Calculated properties

r²SCAN with HSE06 band edges predicts that a F dopant on an O site in monoclinic PdSO₄ [C2/c, monoclinic] (site 8f at 0.01 0.22 0.09, in the growth that favours it most) (remark: further charges may be stable) has a formation energy E_f of the defect with charge +1 for a Fermi level at the top of the valence band of 0.05 eV.
r²SCAN with HSE06 band edges gives interstitial H in BaAg2PdF6 [C2/m] (in the growth that favours it most) a formation energy E_f of the defect with charge 0 for a Fermi level at the top of the valence band of 1.30 eV and a formation energy E_f of the defect with charge -1 for a Fermi level at the top of the valence band of 4.03 eV.
r²SCAN with HSE06 band edges gives a Te interstitial in tetragonal Be₄Te₃Se [P-4m2, tetragonal] (in the growth that favours it most) (remark: further charges may be stable) a formation energy E_f of the defect with charge +2 for a Fermi level at the top of the valence band of 3.28 eV and a formation energy E_f of the defect with charge +1 for a Fermi level at the top of the valence band of 3.11 eV.
r²SCAN with HSE06 band edges predicts that a Se interstitial in rhombohedral Zn₂SeS [R3m, rhombohedral] (in the growth that favours it most) has a formation energy E_f of the defect with charge +2 for a Fermi level at the top of the valence band of 2.38 eV and a formation energy E_f of the defect with charge -1 for a Fermi level at the top of the valence band of 5.48 eV.
r²SCAN with HSE06 band edges predicts that a C dopant on an O site in monoclinic Li₂Ti₆O₁₃ [C2/m, monoclinic] (site 4i at 0.3 0 0.57, in the growth that favours it most) (remark: further charges may be stable) has a formation energy E_f of the defect with charge +4 for a Fermi level at the top of the valence band of -8.36 eV, a formation energy E_f of the defect with charge +3 for a Fermi level at the top of the valence band of -4.64 eV, a formation energy E_f of the defect with charge +2 for a Fermi level at the top of the valence band of -1.54 eV, a formation energy E_f of the defect with charge +1 for a Fermi level at the top of the valence band of 1.73 eV, a formation energy E_f of the defect with charge 0 for a Fermi level at the top of the valence band of 4.77 eV and a formation energy E_f of the defect with charge -1 for a Fermi level at the top of the valence band of 7.78 eV.
r²SCAN with HSE06 band edges predicts that a F dopant on a S site in monoclinic Cu₂HgGeSe₂S₂ [C2, monoclinic] (in the growth that favours it most) has a formation energy E_f of the defect with charge +1 for a Fermi level at the top of the valence band of 0.42 eV, a formation energy E_f of the defect with charge 0 for a Fermi level at the top of the valence band of 1.18 eV, a formation energy E_f of the defect with charge -1 for a Fermi level at the top of the valence band of 1.93 eV and a formation energy E_f of the defect with charge -2 for a Fermi level at the top of the valence band of 3.42 eV.
r²SCAN with HSE06 band edges predicts that Cl on O's site in delafossite AgInO2 [R-3m] (in equilibrium with the phases into which the crystal would decompose) (remark: further charges may be stable) has a formation energy E_f of the defect with charge +1 for a Fermi level at the top of the valence band of 1.34 eV and a formation energy E_f of the defect with charge 0 for a Fermi level at the top of the valence band of 2.90 eV.
r²SCAN+rVV10 with HSE06 band edges predicts that Sr on In's site in Sr3In2P4 [Pnnm] (in the growth that favours it most) has a formation energy E_f of the defect with charge 0 for a Fermi level at the top of the valence band of 2.01 eV and a formation energy E_f of the defect with charge -1 for a Fermi level at the top of the valence band of 2.03 eV.
r²SCAN with HSE06 band edges predicts that Li on the K site in triclinic KLi₄NbO₅ [P-1, triclinic] (in the growth that favours it most) (remark: further charges may be stable) has a formation energy E_f of the defect with charge 0 for a Fermi level at the top of the valence band of 0.43 eV.
r²SCAN with HSE06 band edges gives Zn on the As site in nowackiite (Cu₆Zn₃As₄S₁₂) (site 9b at 0.16 0.12 1.0, in the growth that favours it most) a formation energy E_f of the defect with charge 0 for a Fermi level at the top of the valence band of 1.21 eV and a formation energy E_f of the defect with charge -1 for a Fermi level at the top of the valence band of 1.28 eV.
r²SCAN with HSE06 band edges predicts that Mg on Sc's site in Sc2In4O9 [P-3c1] (in the growth that favours it most) (remark: further charges may be stable) has a formation energy E_f of the defect with charge +1 for a Fermi level at the top of the valence band of 2.39 eV, a formation energy E_f of the defect with charge 0 for a Fermi level at the top of the valence band of 1.73 eV and a formation energy E_f of the defect with charge -1 for a Fermi level at the top of the valence band of 2.62 eV.
r²SCAN+rVV10 with HSE06 band edges predicts that an Ag vacancy in orthorhombic BaYAgSe₃ [Cmcm, orthorhombic] (in the growth that favours it most) has a formation energy E_f of the defect with charge 0 for a Fermi level at the top of the valence band of 0.92 eV and a formation energy E_f of the defect with charge -1 for a Fermi level at the top of the valence band of 0.95 eV.
r²SCAN+rVV10 with HSE06 band edges predicts that Te on the Cd site in tetragonal CdBeTe₂ [I-42d, tetragonal] (in the growth that favours it most) has a formation energy E_f of the defect with charge +2 for a Fermi level at the top of the valence band of 0.88 eV, a formation energy E_f of the defect with charge +1 for a Fermi level at the top of the valence band of 0.98 eV, a formation energy E_f of the defect with charge 0 for a Fermi level at the top of the valence band of 1.56 eV, a formation energy E_f of the defect with charge -1 for a Fermi level at the top of the valence band of 3.09 eV and a formation energy E_f of the defect with charge -2 for a Fermi level at the top of the valence band of 4.99 eV.
r²SCAN with HSE06 band edges predicts that an As dopant on a Si site in tetragonal BeZnSi₂P₄ [I-4, tetragonal] (site 2d at 0 0.5 0.75, in the growth that favours it most) has a formation energy E_f of the defect with charge +1 for a Fermi level at the top of the valence band of -0.05 eV, a formation energy E_f of the defect with charge 0 for a Fermi level at the top of the valence band of 1.52 eV and a formation energy E_f of the defect with charge -1 for a Fermi level at the top of the valence band of 3.50 eV.
r²SCAN with HSE06 band edges predicts that F on S's site in MgHgS2 [P3m1] (site 1b at 1/3 2/3 0.1, in the growth that favours it most) has a formation energy E_f of the defect with charge +1 for a Fermi level at the top of the valence band of 0.39 eV and a formation energy E_f of the defect with charge -1 for a Fermi level at the top of the valence band of 3.36 eV.
r²SCAN with HSE06 band edges gives a Cl dopant on an O site in ScAlO₃ perovskite [Pnma, orthorhombic] (site 4c at 0.46 0.25 0.62, in the growth that favours it most) (remark: further charges may be stable) a formation energy E_f of the defect with charge 0 for a Fermi level at the top of the valence band of 4.85 eV.
r²SCAN with HSE06 band edges predicts that H in an interstitial position in AlN (in the growth that favours it most) has a formation energy E_f of the defect with charge +1 for a Fermi level at the top of the valence band of -0.18 eV, a formation energy E_f of the defect with charge 0 for a Fermi level at the top of the valence band of 3.68 eV and a formation energy E_f of the defect with charge -1 for a Fermi level at the top of the valence band of 6.21 eV.
r²SCAN+rVV10 with HSE06 band edges predicts that Se vacancy in BaSe3 [P-421m] (site 4e at 0.19 0.69 0.48, in the growth that favours it most) (remark: further charges may be stable) has a formation energy E_f of the defect with charge 0 for a Fermi level at the top of the valence band of 0.82 eV.
r²SCAN with HSE06 band edges gives a N dopant on an O site in monoclinic Na₂PdP₂O₇ [C2/c, monoclinic] (site 4e at 0 0.53 0.25, in the growth that favours it most) (remark: further charges may be stable) a formation energy E_f of the defect with charge 0 for a Fermi level at the top of the valence band of 3.92 eV and a formation energy E_f of the defect with charge -1 for a Fermi level at the top of the valence band of 5.76 eV.
r²SCAN with HSE06 band edges gives a Sn dopant on a Ge site in monoclinic Ge₇Si₉ [Pm, monoclinic] (site 1a at 0.63 0 0.63, in the growth that favours it most) a formation energy E_f of the defect with charge 0 for a Fermi level at the top of the valence band of 0.44 eV.
r²SCAN+rVV10 with HSE06 band edges gives a N dopant on a Se site in triclinic As₂Se₃ [P-1, triclinic] (site 2i at 0.32 0.78 0.89, in the growth that favours it most) (remark: further charges may be stable) a formation energy E_f of the defect with charge +1 for a Fermi level at the top of the valence band of 3.25 eV, a formation energy E_f of the defect with charge 0 for a Fermi level at the top of the valence band of 3.03 eV and a formation energy E_f of the defect with charge -1 for a Fermi level at the top of the valence band of 3.38 eV.
r²SCAN with HSE06 band edges predicts that Li on Sr's site in Sr2YSbO6 [P21/c] (in the growth that favours it most) has a formation energy E_f of the defect with charge +1 for a Fermi level at the top of the valence band of 2.24 eV, a formation energy E_f of the defect with charge 0 for a Fermi level at the top of the valence band of 2.33 eV and a formation energy E_f of the defect with charge -1 for a Fermi level at the top of the valence band of 3.41 eV.
r²SCAN+rVV10 with HSE06 band edges gives a Cl interstitial in orthorhombic GaTeCl [Pnnm, orthorhombic] (in the growth that favours it most) a formation energy E_f of the defect with charge +1 for a Fermi level at the top of the valence band of 0.66 eV and a formation energy E_f of the defect with charge -1 for a Fermi level at the top of the valence band of 3.01 eV.
r²SCAN with HSE06 band edges gives an Al dopant on a Zn site in tetragonal Zn₃BeSe₄ [I-42m, tetragonal] (site 4d at 0 0.5 0.25, in the growth that favours it most) (remark: further charges may be stable) a formation energy E_f of the defect with charge +1 for a Fermi level at the top of the valence band of -1.54 eV and a formation energy E_f of the defect with charge -1 for a Fermi level at the top of the valence band of 4.30 eV.
r²SCAN+rVV10 with HSE06 band edges gives F on Te's site in Ag2CdGeTe3Se [Cm] (site 4b at 0.12 0.23 0.73, in the growth that favours it most) a formation energy E_f of the defect with charge +1 for a Fermi level at the top of the valence band of 1.03 eV and a formation energy E_f of the defect with charge -1 for a Fermi level at the top of the valence band of 1.98 eV.
r²SCAN with HSE06 band edges gives Cu on Nb's site in CuNbS3 [Pnma] (in the growth that favours it most) a formation energy E_f of the defect with charge -1 for a Fermi level at the top of the valence band of 2.59 eV, a formation energy E_f of the defect with charge -2 for a Fermi level at the top of the valence band of 3.42 eV, a formation energy E_f of the defect with charge -3 for a Fermi level at the top of the valence band of 4.40 eV and a formation energy E_f of the defect with charge -4 for a Fermi level at the top of the valence band of 5.55 eV.
r²SCAN with HSE06 band edges gives a Ca vacancy in orthorhombic Ca₂Ge (site 4c at 0.02 0.25 0.18, in the growth that favours it most) a formation energy E_f of the defect with charge 0 for a Fermi level at the top of the valence band of 1.80 eV, a formation energy E_f of the defect with charge -1 for a Fermi level at the top of the valence band of 1.81 eV and a formation energy E_f of the defect with charge -2 for a Fermi level at the top of the valence band of 1.84 eV.
r²SCAN with HSE06 band edges gives a Ta dopant on a Mg site in cubic MgZn₇Se₈ [F-43m, cubic] (in the growth that favours it most) (remark: further charges may be stable) a formation energy E_f of the defect with charge +3 for a Fermi level at the top of the valence band of -0.98 eV, a formation energy E_f of the defect with charge +2 for a Fermi level at the top of the valence band of -0.39 eV and a formation energy E_f of the defect with charge +1 for a Fermi level at the top of the valence band of 0.62 eV.
r²SCAN+rVV10 with HSE06 band edges gives Ni on In's site in In2AsP [I-42d] (in the growth that favours it most) a formation energy E_f of the defect with charge +1 for a Fermi level at the top of the valence band of 2.04 eV, a formation energy E_f of the defect with charge 0 for a Fermi level at the top of the valence band of 1.99 eV, a formation energy E_f of the defect with charge -1 for a Fermi level at the top of the valence band of 2.47 eV and a formation energy E_f of the defect with charge -2 for a Fermi level at the top of the valence band of 3.74 eV.
r²SCAN with HSE06 band edges predicts that a Ti dopant on an Al site in triclinic BaAl₂(P₂O₇)₂ [P-1, triclinic] (in the growth that favours it most) has a formation energy E_f of the defect with charge +1 for a Fermi level at the top of the valence band of -3.03 eV, a formation energy E_f of the defect with charge -1 for a Fermi level at the top of the valence band of 7.30 eV, a formation energy E_f of the defect with charge -2 for a Fermi level at the top of the valence band of 14.43 eV and a formation energy E_f of the defect with charge -3 for a Fermi level at the top of the valence band of 22.55 eV.
r²SCAN with HSE06 band edges gives a P vacancy in pseudocubic Si₃P₄ [P-43m, cubic] (in the growth that favours it most) a formation energy E_f of the defect with charge +2 for a Fermi level at the top of the valence band of 2.51 eV, a formation energy E_f of the defect with charge +1 for a Fermi level at the top of the valence band of 2.09 eV, a formation energy E_f of the defect with charge 0 for a Fermi level at the top of the valence band of 2.50 eV and a formation energy E_f of the defect with charge -1 for a Fermi level at the top of the valence band of 3.23 eV.
r²SCAN with HSE06 band edges predicts that a Sn dopant on a Ga site in half-Heusler TaPtGa (in the growth that favours it most) (remark: further charges may be stable) has a formation energy E_f of the defect with charge +1 for a Fermi level at the top of the valence band of -0.65 eV and a formation energy E_f of the defect with charge 0 for a Fermi level at the top of the valence band of 0.97 eV.